Formula, Symmetry, System, Theory, Remark, Result
Heusler Pd2MnAl, Fm-3m, -, r2SCAN meta-GGA, -, formation energy -0.72 eV per atom
Sc4B3Bi, Pcca, -, r2SCAN meta-GGA, -, density 5.39 g/cm³; energy above competing phases 73 meV/atom; cohesive energy 5.30 eV/atom; states at Fermi level 0.53 per eV per atom
RbCdI3·H2O, Cc, -, r2SCAN+rVV10, -, mean Bader basin volume (Rb) 29.6 Å³; mean Bader basin volume (Cd) 22.4 Å³; mean Bader basin volume (O) 20.2 Å³; mean Bader basin volume (H) 2.9 Å³; mean Bader basin volume (I) 51.9 Å³
AgInP2Se6, P-31c, "interstitial H (H_i), at the defect's most favorable μ limit", r2SCAN+rVV10 with HSE06 band edges, -, formation energy with Fermi level in mid gap 1.40 eV
Sr2CuRh3O8, Cm, -, r2SCAN+U, -, energy above hull 83 meV/atom; density 5.90 g/cm³
LiLu2AuO2Te2, P-4m2, -, DFT (PBEsol), -, computed band gap 0.46 eV
Na3NbO8, I-42m, -, r2SCAN meta-GGA, without LO-TO splitting, highest zone-center phonon frequency 908 cm⁻¹
Ag3Sb4F24, I-43d, -, r2SCAN meta-GGA, "has imaginary modes; may be too low, without LO-TO splitting", highest phonon frequency 655 cm-1